Computed values

| Compound | Space group | Case | Method | Remark | Result | lab value |
|---|---|---|---|---|---|---|
| IrAl3 | P2/c | - | HSE06 | doubtful: differences from other cells or methods may come from unequal k-meshes, smearings or other settings | density of states within about 0.2 eV of the Fermi energy 0.233 states/eV per atom | - |
| melt-quenched amorphous B2O3-Li2O-Y2O3 (25 mol% Li2O and 16 mol% Y2O3, balance B2O3) | - | - | r2SCAN | a learned potential made the glass | ε(0) 8.814 | - |
| amorphous Sn10Si5S85 | - | - | r²SCAN+rVV10 | a learned potential made the glass | harmonic vibrational heat capacity per unit mass at 100 K 0.321 J g⁻¹ K⁻¹; harmonic vibrational heat capacity per unit mass at 150 K 0.413 J g⁻¹ K⁻¹; harmonic vibrational heat capacity per unit mass at 200 K 0.474 J g⁻¹ K⁻¹; harmonic vibrational heat capacity per unit mass at 250 K 0.513 J g⁻¹ K⁻¹; harmonic vibrational heat capacity per unit mass at 300 K 0.539 J g⁻¹ K⁻¹; harmonic vibrational heat capacity per unit mass at 400 K 0.569 J g⁻¹ K⁻¹ | - |
| BaNdCuO2(BO3) | P4bm | at 600 K | r2SCAN | - | κL 1.8 W/(m K); lattice contribution to thermal conductivity in the isotopically pure limit 1.8 W/(m K); lattice thermal conductivity κL for 100 nm grains 1.6 W/(m K); phonon thermal diffusivity 0.60 mm²/s; ρc_v 2.95 MJ/(m³ K); heat-capacity-weighted anharmonic linewidth-to-frequency ratio in percent 6.8 | - |
| C13H10CdFNO5(-111) surface | P-1 | outermost layer O (out of C2O2), subsurface CHO (out of C2H5O2F), CH4OF (out of C2H5O2F), C2O (out of C2O2) and 2 C, from the bulk band edges | HSE06 | - | conduction band minimum below the vacuum level 3.30 eV | - |
| rock-salt LiCl | - | - | LDA | - | bulk modulus B0 41 GPa | bulk modulus 29.8 GPa (rocksalt, 298 K, isothermal, from compiled compressibilities) |
| La5Sb2NSe | P4/mmm | - | r²SCAN+rVV10 | - | D(EF) with spin-orbit interaction 0.75 per eV per atom | - |
| InGeCrF6 | P3 | - | PBEsol+SOC | - | maximum local spin moment 2.815 μB; highest atom-resolved orbital moment mL in absolute value 0.041 μB | - |